Simulation summary

Calculations on Ga3AsTeSe2 (space group Cm, no. 8) with r2SCAN + SOC (remark: The undoped crystal's own electrons and holes change the coefficient by 10 μV/K or more up to 10¹⁸ per cm³ at 600 K and up to 10¹⁹ at 900 K, and the second set's often at heavier doping and lower temperature too. Those values, of which some even have their sign reversed, hang on the gap, and on giving electrons and holes the same relaxation time. r2SCAN usually makes a gap too narrow. HSE06 gives these bands a gap of 0.85 eV) yield an intrinsic electrical conductivity divided by the relaxation time at room temperature of 0.00035 ×10¹⁸ per Ω m s, an intrinsic electrical conductivity divided by the relaxation time at 600 K of 0.058 ×10¹⁸ per Ω m s and an intrinsic electrical conductivity divided by the relaxation time at 900 K of 0.40 ×10¹⁸ per Ω m s.

Calculations on AuO (space group C2/c, no. 15) with HSE06 + SOC yield an intrinsic electrical conductivity divided by the relaxation time at room temperature of 1.5 ×10¹⁸ per Ω m s, an intrinsic electrical conductivity divided by the relaxation time at 600 K of 7.5 ×10¹⁸ per Ω m s and an intrinsic electrical conductivity divided by the relaxation time at 900 K of 15 ×10¹⁸ per Ω m s.

With r2SCAN + SOC, we obtain for berndtite (SnS2) (space group P-3m1, no. 164) an intrinsic electrical conductivity in the a direction divided by the relaxation time at 900 K of 0.00074 ×10¹⁸ per Ω m s and an undoped electrical conductivity over relaxation time along the c axis at 900 K of 0.00042 ×10¹⁸ per Ω m s.

Calculations on delafossite AgRhO2 with r2SCAN + SOC (remark: The undoped crystal's own electrons and holes change the coefficient by 10 μV/K or more up to 10¹⁸ per cm³ at 600 K and up to 10¹⁹ at 900 K, and the second set's often at heavier doping and lower temperature too. Those values, of which some even have their sign reversed, hang on the gap, and on giving electrons and holes the same relaxation time. r2SCAN usually makes a gap too narrow. HSE06 gives these bands a gap of 2.12 eV) yield an intrinsic electrical conductivity divided by the relaxation time at 600 K of 0.0081 ×10¹⁸ per Ω m s and an intrinsic electrical conductivity divided by the relaxation time at 900 K of 0.23 ×10¹⁸ per Ω m s.

With r2SCAN + SOC, we obtain for InAlSe2 (space group I4/mcm, no. 140) (remark: The undoped crystal's own electrons and holes change the coefficient by 10 μV/K or more up to 10²¹ per cm³ at 300 K, up to 10²¹ at 600 K and up to 10²¹ at 900 K, and the second set's often at heavier doping and lower temperature too. Those values, of which some even have their sign reversed, hang on the overlap, and on giving electrons and holes the same relaxation time. r2SCAN can close a real gap. HSE06 gives these bands no gap) an intrinsic electrical conductivity in the a direction divided by the relaxation time at room temperature of 21 ×10¹⁸ per Ω m s, an intrinsic electrical conductivity in the a direction divided by the relaxation time at 600 K of 21 ×10¹⁸ per Ω m s, an intrinsic electrical conductivity in the a direction divided by the relaxation time at 900 K of 23 ×10¹⁸ per Ω m s, an undoped electrical conductivity over relaxation time along the c axis at room temperature of 100 ×10¹⁸ per Ω m s, an undoped electrical conductivity over relaxation time along the c axis at 600 K of 110 ×10¹⁸ per Ω m s and an undoped electrical conductivity over relaxation time along the c axis at 900 K of 110 ×10¹⁸ per Ω m s.

Calculations on Li3PrBi2 (space group P-3m1) with r2SCAN + SOC (remark: The undoped crystal's own electrons and holes change the coefficient by 10 μV/K or more up to 10²⁰ per cm³ at 300 K, up to 10²⁰ at 600 K and up to 10²⁰ at 900 K, and the second set's often at heavier doping and lower temperature too. Those values, of which some even have their sign reversed, hang on the overlap, and on giving electrons and holes the same relaxation time. r2SCAN can close a real gap. In the DFT code and without spin-orbit coupling, HSE06 gives these bands no gap) yield an intrinsic electrical conductivity in the a direction divided by the relaxation time at room temperature of 39 ×10¹⁸ per Ω m s, an intrinsic electrical conductivity in the a direction divided by the relaxation time at 600 K of 42 ×10¹⁸ per Ω m s, an intrinsic electrical conductivity in the a direction divided by the relaxation time at 900 K of 48 ×10¹⁸ per Ω m s, an undoped electrical conductivity over relaxation time along the c axis at room temperature of 36 ×10¹⁸ per Ω m s, an undoped electrical conductivity over relaxation time along the c axis at 600 K of 37 ×10¹⁸ per Ω m s and an undoped electrical conductivity over relaxation time along the c axis at 900 K of 38 ×10¹⁸ per Ω m s.

Calculations on Cu3SbS4 (space group Pmn21) with r2SCAN + SOC (remark: The undoped crystal's own electrons and holes change the coefficient by 10 μV/K or more up to 10²⁰ per cm³ at 300 K, up to 10²⁰ at 600 K and up to 10²¹ at 900 K, and the second set's often at heavier doping and lower temperature too. Those values, of which some even have their sign reversed, hang on the gap, and on giving electrons and holes the same relaxation time. r2SCAN usually makes a gap too narrow. HSE06 gives these bands a gap of 0.49 eV) yield an intrinsic electrical conductivity in the a direction divided by the relaxation time at room temperature of 1.4 ×10¹⁸ per Ω m s, an intrinsic electrical conductivity in the a direction divided by the relaxation time at 600 K of 5.9 ×10¹⁸ per Ω m s, an intrinsic electrical conductivity in the a direction divided by the relaxation time at 900 K of 13 ×10¹⁸ per Ω m s, a conductivity-to-relaxation-time ratio (undoped, b direction, 300 K) of 0.98 ×10¹⁸ per Ω m s, a conductivity-to-relaxation-time ratio (undoped, b direction, 600 K) of 2.9 ×10¹⁸ per Ω m s and a conductivity-to-relaxation-time ratio (undoped, b direction, 900 K) of 5.3 ×10¹⁸ per Ω m s.

Calculations on AuGe2S2 (space group C2/m, no. 12) with HSE06 + SOC yield an intrinsic electrical conductivity divided by the relaxation time at room temperature of 130 ×10¹⁸ per Ω m s, an intrinsic electrical conductivity divided by the relaxation time at 600 K of 120 ×10¹⁸ per Ω m s and an intrinsic electrical conductivity divided by the relaxation time at 900 K of 120 ×10¹⁸ per Ω m s.

Calculations on CaIn2P2 (space group P6_3/mmc, no. 194) with r2SCAN + SOC (remark: The undoped crystal's own electrons and holes change the coefficient by 10 μV/K or more up to 10¹⁸ per cm³ at 900 K, and the second set's often at heavier doping and lower temperature too. Those values hang on the gap, and on giving electrons and holes the same relaxation time. r2SCAN usually makes a gap too narrow) yield an intrinsic electrical conductivity in the a direction divided by the relaxation time at 600 K of 0.00084 ×10¹⁸ per Ω m s, an intrinsic electrical conductivity in the a direction divided by the relaxation time at 900 K of 0.025 ×10¹⁸ per Ω m s, an undoped electrical conductivity over relaxation time along the c axis at 600 K of 0.0028 ×10¹⁸ per Ω m s and an undoped electrical conductivity over relaxation time along the c axis at 900 K of 0.074 ×10¹⁸ per Ω m s.

With r2SCAN + SOC, we obtain for CuAuTeSe3 (space group P21/m) (remark: The undoped crystal's own electrons and holes change the coefficient by 10 μV/K or more up to 10¹⁹ per cm³ at 300 K, up to 10²⁰ at 600 K and up to 10²⁰ at 900 K, and the second set's often at heavier doping and lower temperature too. Those values, of which some even have their sign reversed, hang on the gap, and on giving electrons and holes the same relaxation time. r2SCAN usually makes a gap too narrow. HSE06 gives these bands a gap of 0.37 eV) a σ/τ (no doping, third principal direction, T = 300 K) of 0.49 ×10¹⁸ per Ω m s, a σ/τ (no doping, third principal direction, T = 600 K) of 1.9 ×10¹⁸ per Ω m s and a σ/τ (no doping, third principal direction, T = 900 K) of 3.6 ×10¹⁸ per Ω m s.

With HSE06 + SOC, we obtain for Cd3ZnO4 (space group Cmmm, no. 65) an intrinsic electrical conductivity in the a direction divided by the relaxation time at 600 K of 0.00093 ×10¹⁸ per Ω m s, an intrinsic electrical conductivity in the a direction divided by the relaxation time at 900 K of 0.036 ×10¹⁸ per Ω m s, a conductivity-to-relaxation-time ratio (undoped, b direction, 600 K) of 0.0011 ×10¹⁸ per Ω m s, a conductivity-to-relaxation-time ratio (undoped, b direction, 900 K) of 0.041 ×10¹⁸ per Ω m s, an undoped electrical conductivity over relaxation time along the c axis at 600 K of 0.00092 ×10¹⁸ per Ω m s and an undoped electrical conductivity over relaxation time along the c axis at 900 K of 0.036 ×10¹⁸ per Ω m s.

Calculations on AgAuTeSe3 (space group P2_1/m, no. 11) with r2SCAN + SOC (remark: The undoped crystal's own electrons and holes change the coefficient by 10 μV/K or more up to 10¹⁹ per cm³ at 300 K, up to 10²⁰ at 600 K and up to 10²⁰ at 900 K, and the second set's often at heavier doping and lower temperature too. Those values hang on the overlap, and on giving electrons and holes the same relaxation time. r2SCAN can close a real gap. HSE06 gives these bands a gap of 0.28 eV) yield an intrinsic electrical conductivity divided by the relaxation time at room temperature of 1.7 ×10¹⁸ per Ω m s, an intrinsic electrical conductivity divided by the relaxation time at 600 K of 3.9 ×10¹⁸ per Ω m s and an intrinsic electrical conductivity divided by the relaxation time at 900 K of 7.0 ×10¹⁸ per Ω m s.

Calculations on GaAlSb2 (space group P-4m2, no. 115) with HSE06 + SOC yield an intrinsic electrical conductivity in the a direction divided by the relaxation time at 600 K of 0.0010 ×10¹⁸ per Ω m s, an intrinsic electrical conductivity in the a direction divided by the relaxation time at 900 K of 0.031 ×10¹⁸ per Ω m s, an undoped electrical conductivity over relaxation time along the c axis at 600 K of 0.00099 ×10¹⁸ per Ω m s and an undoped electrical conductivity over relaxation time along the c axis at 900 K of 0.029 ×10¹⁸ per Ω m s.

With HSE06 + SOC, we obtain for P-Cu2MoS4 an intrinsic electrical conductivity in the a direction divided by the relaxation time at 900 K of 0.00014 ×10¹⁸ per Ω m s and an undoped electrical conductivity over relaxation time along the c axis at 900 K of 0.00017 ×10¹⁸ per Ω m s.

Calculations on ZnInPS (space group R3m) with HSE06 + SOC yield an intrinsic electrical conductivity in the a direction divided by the relaxation time at 900 K of 0.00016 ×10¹⁸ per Ω m s and an undoped electrical conductivity over relaxation time along the c axis at 900 K of 0.00012 ×10¹⁸ per Ω m s.

With r2SCAN + SOC, we obtain for herzenbergite (SnS) (remark: The undoped crystal's own electrons and holes change the coefficient by 10 μV/K or more up to 10¹⁸ per cm³ at 600 K and up to 10¹⁹ at 900 K, and the second set's often at heavier doping and lower temperature too. Those values hang on the gap, and on giving electrons and holes the same relaxation time. r2SCAN usually makes a gap too narrow. HSE06 gives these bands a gap of 0.66 eV) an undoped electrical conductivity over relaxation time along the c axis at room temperature of 0.00014 ×10¹⁸ per Ω m s, an undoped electrical conductivity over relaxation time along the c axis at 600 K of 0.036 ×10¹⁸ per Ω m s and an undoped electrical conductivity over relaxation time along the c axis at 900 K of 0.29 ×10¹⁸ per Ω m s.